Computed values

1. cubic vanadium oxide (VO2) (Fm-3m, cubic): PET-OMat-S (machine-learned potential) cell volume V (Z = 4) 111.0 Å³
2. orthorhombic barium calcium fluoride (Ba2CaF6) (Immm, orthorhombic): SevenNet-0 (machine-learned potential) cell volume (18 atoms) 330.9 Å³
3. cubic beryllium zinc sulfide (BeZn3S4) (P-43m, cubic): DFT-r2SCAN unit-cell volume 145.5 Å³, number of formula units Z 1
4. tetragonal strontium lead manganese oxide (Sr3Pb2Mn5O15) (P4/mmm, tetragonal): r2SCAN+U volume of the unit cell (Z = 1) 277.2 Å³
5. tetragonal Mg4BaGeSi2 (P4/mmm, tetragonal): SevenNet-0 (machine-learned potential) unit cell volume 187.2 Å³, number of atoms in the cell 8
6. tetragonal MgGeSe2 (P4/mmm, tetragonal): DFT-HSE06 cell volume 85.04 Å³, number of atoms in the cell 4
7. CsHgScI6 (C2): r2SCAN+rVV10 cell volume V 828.7 Å³, number of atoms in the cell 18
8. orthorhombic potassium palladium telluride (K2Pd3Te4) (Fmmm, orthorhombic): DFT-HSE06 cell volume V (36 atoms) 1119 Å³
9. monoclinic Pd4Si3Ge (Pm, monoclinic): PET-MAD-S 1.6 (machine-learned potential) cell volume V 120.9 Å³, number of formula units Z 1
10. orthorhombic silver tin selenide (Ag2SnSe3) (Cmc21, orthorhombic): DFT-r2SCAN unit cell volume 669.8 Å³, number of formula units Z 4
11. CsCl-type AlRu: DFT-PBEsol cell volume (2 atoms) 26.48 Å³
12. tetragonal Rh-Ag compound RhAg8 (I4/mmm, tetragonal): DFT-PBEsol unit cell volume (18 atoms) 292.4 Å³, volume per atom 16.24 Å³